Within PET-OMat-S (machine-learned potential), ReTa (space group Cmmm, orthorhombic) is found to have a cell volume V (4 atoms) of 65.79 Å³.
Within r2SCAN+rVV10, C16H10CdCl2N10S2 (space group P-1, triclinic) is found to have a conventional cell volume (41 atoms) of 509.6 Å³ and a volume per atom of 12.43 Å³.
CuHfRuSi2 (space group I-4m2, tetragonal) was studied in MACE-MPA-0 (machine-learned potential), where its volume of the conventional unit cell equals 147.6 Å³, its number of atoms in the cell equals 10 and its volume per atom equals 14.76 Å³.
Within GGA-PBEsol, Sr2HfSnO6 (space group P4/m) is found to have a cell volume of 134.0 Å³ and a number of atoms in the cell of 10.
Within GGA-PBEsol, LaOPb (space group P4/nmm, tetragonal) is found to have a unit-cell volume (Z = 2) of 141.0 Å³.
NpO6PtRb2 (space group I4/mmm, tetragonal) was studied in r²SCAN, where its unit cell volume (Z = 2) equals 337.2 Å³.
Ca2N (space group R-3m, rhombohedral) was studied in optB88-vdW, where its unit cell volume (hexagonal axes) equals 209.9 Å³ and its number of atoms in the cell equals 9.
Within r²SCAN, Sb3Sc2Zr3 (space group P6_3/mcm, hexagonal) is found to have a cell volume of 357.1 Å³ and a number of atoms in the cell of 16.
Within PBE+U, Cu3F12MnRb4 (space group Amm2, orthorhombic) is found to have a volume of the conventional unit cell (40 atoms) of 588.4 Å³ and a volume per atom of 14.71 Å³.
Within r2SCAN+D3(BJ), Ca2Nb2O7 (space group C2/m) is found to have a cell volume V (Z = 2) of 348.0 Å³.
Within MACE-MPA-0 (machine-learned potential), CuZnO2 (space group Cm) is found to have a unit-cell volume (Z = 4) of 193.5 Å³.
Within r²SCAN, As2PSc3 (space group P-3m1, trigonal) is found to have a unit cell volume of 119.6 Å³ and a number of formula units Z of 1.
Within r2SCAN+U, Li2Mn3O28P9 (space group P-1, triclinic) is found to have a cell volume V (42 atoms) of 476.7 Å³.
IrLuO6Rb2 (space group Fm-3m, cubic) was studied in r²SCAN, where its volume of the conventional unit cell equals 558.4 Å³ and its number of formula units Z equals 4.
YCoAl2 (space group Cmcm) was studied in HSE, where its conventional cell volume (Z = 4) equals 280.4 Å³.
HfIn4V2 (space group I4/mmm, tetragonal) was studied in r2SCAN-L, where its cell volume V equals 271.7 Å³ and its number of formula units Z equals 2.
Within r2SCAN+D3(BJ), STe2Y2 (space group R3m, rhombohedral) is found to have a volume of the conventional unit cell (hexagonal axes) of 468.7 Å³ and a number of formula units Z of 3.
Cl6Cs2LaNa (space group I4/mmm, tetragonal) was studied in GGA-PBEsol, where its conventional cell volume (Z = 2) equals 648.7 Å³.
HfMg5 (space group P2/m) was studied in r²SCAN, where its cell volume equals 131.4 Å³ and its number of formula units Z equals 1.
Ga5La3Pt (space group P-62m, hexagonal) was studied in r²SCAN, where its volume of the conventional unit cell (Z = 1) equals 203.4 Å³.
Co7Ge4 (space group Cmcm, orthorhombic) was studied in r²SCAN, where its volume of the conventional unit cell (Z = 4) equals 529.3 Å³.
rock-salt NZr was studied in AM05, where its unit cell volume (Z = 4) equals 94.32 Å³.
Within r²SCAN, BLaPt (space group P2_13, cubic) is found to have a volume of the conventional unit cell of 220.6 Å³ and a number of formula units Z of 4.
Within r²SCAN, B8BaMg (space group P4mm, tetragonal) is found to have a unit-cell volume (Z = 3) of 321.9 Å³.
Within GGA-PBEsol, Cd4S3Se (space group Pm, monoclinic) is found to have a cell volume V of 203.4 Å³ and a number of atoms in the cell of 8.
Ti3Ir2NiGa3 (space group P-62m) was studied in r²SCAN, where its cell volume V equals 130.9 Å³ and its number of atoms in the cell equals 9.
PbS6Zn5 (space group P3m1, trigonal) was studied in GGA-PBEsol, where its cell volume V (Z = 1) equals 253.5 Å³ and its volume per atom equals 21.12 Å³.
Ga3P2As (space group Cc) was studied in GFN1-xTB (tight binding), where its unit cell volume (24 atoms) equals 550.3 Å³.
Within GGA-PBEsol, LuZn2SbSO5 (space group P1) is found to have a cell volume V of 129.5 Å³ and a number of atoms in the cell of 10.
Within r2SCAN+rVV10, Hf3La2O12Sr3 (space group P1, triclinic) is found to have a cell volume of 288.6 Å³ and a number of formula units Z of 1.
Er4OsRu (space group C2/c, monoclinic) was studied in r²SCAN, where its unit cell volume equals 571.2 Å³ and its number of formula units Z equals 4.
Within r²SCAN, Rb2Ga2O(BO3)2 (space group P21/c) is found to have a cell volume V of 791.4 Å³, a number of atoms in the cell of 52 and a volume per atom of 15.22 Å³.